First-principles data

[r2SCAN+rVV10 and r2SCAN] monoclinic SrAsS3 [P21/c, No. 14]: mean longitudinal polar phonon = 26 meV